When a neutral Rh(Au) center in AuRhMg₂ (Fm3̄m) (vs. pure elements, 32 atoms/cell) is calculated with PBEsol, the formation energy is 0.02 eV.
When a neutral Oᵢ center in Au₅Cr (Cmmm) (supercell of 24 atoms, under gold-rich conditions) is calculated with PBEsol, the formation energy is 0.93 eV.
We ran r2SCAN on a neutral V(As) center in PtCaAs (I4₁md) (4a position, fractional coordinates 0, 0, 0.81, arsenic-rich environment) and found that its formation energy is 2.25 eV.
When a neutral V(Cu) center in Cu₂NbZrSi₄ (P4mm) (vs. pure elements, 32 atoms/cell) is calculated with PET-OMat-S (machine-learned potential), the formation energy is 1.08 eV.
We ran PBEsol on a neutral V(Ni) center in Ni₂BaSi (P6₃/mmc) (vs. pure elements, 32 atoms/cell) and found that its formation energy is 1.09 eV.
When a neutral O vacancy in K2BiPaO6 (Pm-3m) (O-rich) is calculated with r2SCAN, the formation energy is 0.58 eV.
When a neutral V(Ru) center (4-fold site) in Ru₆ScP₄ (P6̄m2) (vs. pure elements, 33 atoms/cell) is calculated with HSE06 (remark: doubtful: it includes the strain energy of another functional's geometry), the formation energy is 1.94 eV.
We ran r2SCAN+rVV10 on a neutral V(Zn) center in ZnAgCa₂ (P4/mmm) (Zn-rich conditions) and found that its formation energy is 0.70 eV.
When a neutral V(Zr) center in Al₄Ni₅Zr (P4/mmm) (vs. pure elements, 40 atoms/cell) is calculated with LDA (remark: doubtful: it includes the strain energy of another functional's geometry), the formation energy is 2.87 eV.
We ran r2SCAN+SOC on a neutral V(Zr) center (next to 12 Zr) in AgAuZr₆ (I4/mmm) (vs. pure elements, 32 atoms/cell) (remark: doubtful: it includes the strain energy of another functional's geometry) and found that its formation energy is 3.42 eV.
When a neutral Srᵢ center in Sr₈Sb₅S (I4̄) (vs. pure elements, 28 atoms/cell) is calculated with r2SCAN, the formation energy is -0.19 eV.
When a neutral V(S) center (site 1 of 4) in PtSn₃S₆Te₂ (Cm) (vs. pure elements, 24 atoms/cell) is calculated with PET-OMAD-S (machine-learned potential), the formation energy is 1.70 eV.
We ran r2SCAN on a neutral V(Cu) center in PdCuP₂O₇ (C2/c) (Cu-rich conditions) and found that its formation energy is 4.21 eV.
We ran PET-MAD-S 1.6 (machine-learned potential) on a neutral V(Hf) center (next to 8 Zn) in Zn₃IrHf₄ (Pmmm) (vs. pure elements, 32 atoms/cell) and found that its formation energy is 1.23 eV.
We ran PET-OMat-S (machine-learned potential) on a neutral Co(Sn) center (6-fold site) in Sn₄CuAg₂Co (P2/m) (vs. pure elements, 32 atoms/cell) and found that its formation energy is 1.85 eV.
We ran PBEsol on a neutral Cd-on-Mg antisite in Mg2Cd3ZnTe6 (P-4m2) (24-atom cell, from the pure elements) and found that its formation energy is 0.88 eV.
When a neutral V(Co) center in Al₃Ni₃PtCo (P4mm) (vs. pure elements, 32 atoms/cell) is calculated with r2SCAN, the formation energy is 1.16 eV.
When a neutral Pt(Mg) center in Pt₆TiMg (P4/mmm) (vs. pure elements, 32 atoms/cell) is calculated with OFR2 (remark: doubtful: it includes the strain energy of another functional's geometry), the formation energy is 2.78 eV.
When a neutral Sb(In) center in SnIn₂Ni₆Sb (P6̄m2) (vs. pure elements, 30 atoms/cell) is calculated with r2SCAN, the formation energy is -0.51 eV.
When a neutral Zr interstitial in SnZrO3 (R-3) (40-atom cell, from the pure elements) is calculated with optB88-vdW (remark: doubtful: it includes the strain energy of another functional's geometry), the formation energy is -1.70 eV.
When a neutral V(Rh) center in SnRhS (P2₁/c) (Rh-rich conditions) is calculated with r2SCAN, the formation energy is 2.86 eV.
We ran r2SCAN on a neutral Liᵢ center in PdK₂O₂ (Cmc2₁) (vs. pure elements, 30 atoms/cell) and found that its formation energy is 1.10 eV.
We ran rVV10 on a neutral Ti(Te) center (site 3 of 3) in Pt₂TiSe₃Te₃ (P3m1) (vs. pure elements, 36 atoms/cell) and found that its formation energy is 0.27 eV.
We ran PET-OMAD-S (machine-learned potential) on a neutral Ti-on-Ta antisite (site 1 of 3) in Ti5Ta5W2 (C2/m) (36-atom cell, from the pure elements) and found that its formation energy is 0.19 eV.
When a neutral V(N) center in Co₂LaAsN (Cmcm) (N-rich conditions) is calculated with r2SCAN, the formation energy is 2.18 eV.
When a neutral At vacancy (next to 3 K and 3 Rb) in Rb2KAt3 (P-3m1) (24-atom cell, from the pure elements) is calculated with LDA (remark: doubtful: it includes the strain energy of another functional's geometry), the formation energy is 3.41 eV.
We ran r2SCAN+D3(BJ)-ATM on a neutral V(Y) center in Al₂Ga₃Y (P3̄m1) (vs. pure elements, 36 atoms/cell) (remark: doubtful: it includes the strain energy of another functional's geometry) and found that its formation energy is 3.90 eV.
We ran PBEsol on a neutral Oᵢ center in Pd₆ScSb (P4/mmm) (vs. pure elements, 32 atoms/cell) and found that its formation energy is 0.38 eV.
We ran AM05 on a neutral In vacancy (site 2 of 4) in In4GaP2Sb3 (P1) (30-atom cell, from the pure elements) (remark: doubtful: it includes the strain energy of another functional's geometry) and found that its formation energy is 3.07 eV.
We ran r2SCAN on a neutral O vacancy in Li2BeO2 (Ibam) (O-rich) and found that its formation energy is 7.39 eV.
We ran SevenNet-l3i5+D3(BJ) (machine-learned potential) on a neutral V(Y) center in AlCoY₃S₇ (P6₃) (vs. pure elements, 24 atoms/cell) and found that its formation energy is 6.67 eV.
When a neutral V(Se) center (site 2 of 2) in Pt₃Y₈PSe₄ (R3̄m) (vs. pure elements, 32 atoms/cell) is calculated with r2SCAN, the formation energy is 4.66 eV.